Calculated properties

tetragonal K2CaThF8 (#119)
functional: r²SCAN
F 2p orbital occupancy per atom: 5.6
barycentre of the filled part of the F 2p band referenced to the valence band edge Ev: -1.07 eV

hexagonal GdHg3 (#194)
functional: r²SCAN
Gd 5d orbital occupancy per atom: 2.8
mean energy of the filled gadolinium 5d states measured from the Fermi level: -2.38 eV
Gd 4f orbital occupancy per atom: 7.1
mean energy of the filled gadolinium 4f states measured from the Fermi level: -6.04 eV
Hg 5d orbital occupancy per atom: 9.9
mean energy of the filled mercury 5d states measured from the Fermi level: -7.67 eV

tetrarooseveltite (bismuth orthoarsenate)
functional: r²SCAN
As 4p orbital occupancy per atom: 1.2
barycentre of the filled part of the As 4p band referenced to the valence band edge Ev: -5.06 eV
O 2p orbital occupancy per atom: 5.0
barycentre of the filled part of the O 2p band referenced to the valence band edge Ev: -2.78 eV

trigonal RbK3Cr2O8 (#164)
functional: r²SCAN
O 2p orbital occupancy per atom: 4.8
barycentre of the filled part of the O 2p band referenced to the valence band edge Ev: -1.63 eV

monoclinic C4H7I2NS2 (#9)
functional: r2SCAN+rVV10
S 3p orbital occupancy per atom: 4.0
barycentre of the filled part of the S 3p band referenced to the valence band edge Ev: -2.72 eV
I 5p orbital occupancy per atom: 5.1
barycentre of the filled part of the I 5p band referenced to the valence band edge Ev: -1.18 eV

tetragonal La2TiPt3Ge4 (#115)
functional: r²SCAN
La 5d orbital occupancy per atom: 2.1
mean energy of the filled lanthanum 5d states measured from the Fermi level: -2.72 eV
La 4f orbital occupancy per atom: 0.2
mean energy of the filled lanthanum 4f states measured from the Fermi level: -1.77 eV
Ti 3d orbital occupancy per atom: 2.8
mean energy of the filled titanium 3d states measured from the Fermi level: -1.49 eV

Hf5Mn4Ir (P4/mmm)
functional: r²SCAN
Hf 5d orbital occupancy per atom: 3.1
mean energy of the filled hafnium 5d states measured from the Fermi level: -2.32 eV
Mn 3d orbital occupancy per atom: 5.9
mean energy of the filled manganese 3d states measured from the Fermi level: -1.78 eV
Ir 5d orbital occupancy per atom: 8.0
mean energy of the filled iridium 5d states measured from the Fermi level: -3.61 eV

tetragonal YNiGa3 (#119)
functional: r²SCAN
Ga 4p orbital occupancy per atom: 2.4
mean energy of the filled gallium 4p states measured from the Fermi level: -3.45 eV

monoclinic SrYGaS4 (#11)
functional: r²SCAN
Y 4d orbital occupancy per atom: 1.7
Ga 4s orbital occupancy per atom: 0.9
barycentre of the filled part of the Ga 4s band referenced to the valence band edge Ev: -8.23 eV
Ga 4p orbital occupancy per atom: 1.8
S 3p orbital occupancy per atom: 4.9
barycentre of the filled part of the S 3p band referenced to the valence band edge Ev: -2.20 eV

triclinic AuTeI3 (#1)
functional: r2SCAN+rVV10
Au 5d orbital occupancy per atom: 9.7
barycentre of the filled part of the Au 5d band referenced to the valence band edge Ev: -2.82 eV
Te 5s orbital occupancy per atom: 2.0
barycentre of the filled part of the Te 5s band referenced to the valence band edge Ev: -11.40 eV
Te 5p orbital occupancy per atom: 3.6
barycentre of the filled part of the Te 5p band referenced to the valence band edge Ev: -3.49 eV

Ag2HgSnF8 (P2/m)
functional: r²SCAN
Sn 5p orbital occupancy per atom: 0.7
barycentre of the filled part of the Sn 5p band referenced to the valence band edge Ev: -5.66 eV
F 2p orbital occupancy per atom: 5.6
barycentre of the filled part of the F 2p band referenced to the valence band edge Ev: -4.24 eV

tetragonal Hf2Ta2Pd (#139)
functional: r²SCAN
Hf 5d orbital occupancy per atom: 3.0
mean energy of the filled hafnium 5d states measured from the Fermi level: -2.05 eV
Ta 5d orbital occupancy per atom: 4.1
mean energy of the filled tantalum 5d states measured from the Fermi level: -1.66 eV
Pd 4d orbital occupancy per atom: 9.2
mean energy of the filled palladium 4d states measured from the Fermi level: -3.96 eV

rhombohedral K3La3TiS8 (#166)
functional: r2SCAN+rVV10
S 3p orbital occupancy per atom: 4.8
barycentre of the filled part of the S 3p band referenced to the valence band edge Ev: -1.35 eV

hexagonal ZrPdCuAl (#186)
functional: r²SCAN
Al 3p orbital occupancy per atom: 2.5
mean energy of the filled aluminum 3p states measured from the Fermi level: -2.92 eV

monoclinic Sr2AgBiO6 (#14)
functional: r²SCAN
Ag 4d orbital occupancy per atom: 9.1
barycentre of the filled part of the Ag 4d band referenced to the valence band edge Ev: -3.78 eV
Bi 6s orbital occupancy per atom: 1.0
barycentre of the filled part of the Bi 6s band referenced to the valence band edge Ev: -8.48 eV
Bi 6p orbital occupancy per atom: 1.1
barycentre of the filled part of the Bi 6p band referenced to the valence band edge Ev: -3.48 eV

orthorhombic SmCrB4 (#55)
functional: r²SCAN
Sm 5d orbital occupancy per atom: 2.1
mean energy of the filled samarium 5d states measured from the Fermi level: -3.83 eV
Cr 3d orbital occupancy per atom: 4.9
mean energy of the filled chromium 3d states measured from the Fermi level: -2.52 eV
B 2p orbital occupancy per atom: 2.5
mean energy of the filled boron 2p states measured from the Fermi level: -4.13 eV

trigonal RbSrNpCl6 (#163)
functional: r2SCAN+U
Rb 4p orbital occupancy per atom: 6.0
barycentre of the filled part of the Rb 4p band referenced to the valence band edge Ev: -10.29 eV
Np 6d orbital occupancy per atom: 1.6
Np 5f orbital occupancy per atom: 4.2
barycentre of the filled part of the Np 5f band referenced to the valence band edge Ev: -0.21 eV
Cl 3p orbital occupancy per atom: 5.6

triclinic Fe7O2F14 (#2)
functional: r2SCAN+U
Fe 3d orbital occupancy per atom: 5.8
barycentre of the filled part of the Fe 3d band referenced to the valence band edge Ev: -5.64 eV
O 2p orbital occupancy per atom: 5.1
barycentre of the filled part of the O 2p band referenced to the valence band edge Ev: -3.66 eV
F 2p orbital occupancy per atom: 5.7
barycentre of the filled part of the F 2p band referenced to the valence band edge Ev: -5.29 eV

cubic Rb6Ba4Cu12Se13 (#204)
functional: r2SCAN+rVV10
Rb 4p orbital occupancy per atom: 6.0
barycentre of the filled part of the Rb 4p band referenced to the valence band edge Ev: -12.00 eV
Ba 5p orbital occupancy per atom: 6.0
barycentre of the filled part of the Ba 5p band referenced to the valence band edge Ev: -13.22 eV
Cu 3d orbital occupancy per atom: 9.8
barycentre of the filled part of the Cu 3d band referenced to the valence band edge Ev: -2.15 eV

rhombohedral Sr2La2CoW2O12 (#166)
functional: r2SCAN+U
W 5d orbital occupancy per atom: 3.0
barycentre of the filled part of the W 5d band referenced to the valence band edge Ev: -5.56 eV
O 2p orbital occupancy per atom: 5.0
barycentre of the filled part of the O 2p band referenced to the valence band edge Ev: -3.52 eV

hexagonal ScCuGe (#186)
functional: r²SCAN
Ge 4p orbital occupancy per atom: 3.5
mean energy of the filled germanium 4p states measured from the Fermi level: -3.29 eV

Li2ZnSi (P63/mmc)
functional: r²SCAN
Zn 3d orbital occupancy per atom: 10
mean energy of the filled zinc 3d states measured from the Fermi level: -7.76 eV
Si 3p orbital occupancy per atom: 4.3
mean energy of the filled silicon 3p states measured from the Fermi level: -2.56 eV

hexagonal Pt2PTe2 (#194)
functional: r2SCAN+rVV10
Te 5p orbital occupancy per atom: 4.0
mean energy of the filled tellurium 5p states measured from the Fermi level: -4.09 eV

orthorhombic C2H2F3NO (#19)
functional: r2SCAN+rVV10
C 2p orbital occupancy per atom: 1.6
barycentre of the filled part of the C 2p band referenced to the valence band edge Ev: -6.73 eV
H 1s orbital occupancy per atom: 0.6
barycentre of the filled part of the H 1s band referenced to the valence band edge Ev: -6.32 eV
O 2p orbital occupancy per atom: 4.6
barycentre of the filled part of the O 2p band referenced to the valence band edge Ev: -2.59 eV

MnC12N4H8Se2Cl2 (P-1)
functional: r2SCAN+rVV10
Mn 3d orbital occupancy per atom: 5.2
barycentre of the filled part of the Mn 3d band referenced to the valence band edge Ev: -1.92 eV
C 2p orbital occupancy per atom: 2.8
barycentre of the filled part of the C 2p band referenced to the valence band edge Ev: -5.45 eV
N 2p orbital occupancy per atom: 3.6
barycentre of the filled part of the N 2p band referenced to the valence band edge Ev: -4.40 eV

hexagonal ZrMn6Sn4Ge2 (#191)
functional: r²SCAN
Sn 5p orbital occupancy per atom: 2.9
mean energy of the filled tin 5p states measured from the Fermi level: -3.47 eV
Ge 4s orbital occupancy per atom: 1.5
mean energy of the filled germanium 4s states measured from the Fermi level: -9.28 eV
Ge 4p orbital occupancy per atom: 3.2
mean energy of the filled germanium 4p states measured from the Fermi level: -3.54 eV

monoclinic La6Ir2C (#14)
functional: r²SCAN
La 5d orbital occupancy per atom: 2.1
mean energy of the filled lanthanum 5d states measured from the Fermi level: -1.89 eV
La 4f orbital occupancy per atom: 0.2
mean energy of the filled lanthanum 4f states measured from the Fermi level: -1.81 eV
Ir 5d orbital occupancy per atom: 8.0
mean energy of the filled iridium 5d states measured from the Fermi level: -2.63 eV

Heusler Co2MnSn
functional: r²SCAN
Sn 5p orbital occupancy per atom: 3.2
mean energy of the filled tin 5p states measured from the Fermi level: -4.08 eV

monoclinic SrPdSi (#14)
functional: r²SCAN
Pd 4d orbital occupancy per atom: 9.4
mean energy of the filled palladium 4d states measured from the Fermi level: -3.78 eV
Si 3p orbital occupancy per atom: 3.3
mean energy of the filled silicon 3p states measured from the Fermi level: -2.52 eV

orthorhombic V12Ga3Ge (#47)
functional: r²SCAN
Ge 4s orbital occupancy per atom: 1.3
mean energy of the filled germanium 4s states measured from the Fermi level: -9.64 eV
Ge 4p orbital occupancy per atom: 3.2
mean energy of the filled germanium 4p states measured from the Fermi level: -3.66 eV

C13H18N2O3Sn (P-1)
functional: r2SCAN+rVV10
Sn 5p orbital occupancy per atom: 1.3
barycentre of the filled part of the Sn 5p band referenced to the valence band edge Ev: -4.31 eV
C 2p orbital occupancy per atom: 2.8
barycentre of the filled part of the C 2p band referenced to the valence band edge Ev: -5.22 eV
O 2p orbital occupancy per atom: 4.5
barycentre of the filled part of the O 2p band referenced to the valence band edge Ev: -4.61 eV

tetragonal Y2NiAl4Ge2 (#139)
functional: r²SCAN
Y 4d orbital occupancy per atom: 2.3
mean energy of the filled yttrium 4d states measured from the Fermi level: -2.65 eV
Ni 3d orbital occupancy per atom: 8.9
mean energy of the filled nickel 3d states measured from the Fermi level: -3.19 eV
Al 3p orbital occupancy per atom: 2.1
mean energy of the filled aluminum 3p states measured from the Fermi level: -4.44 eV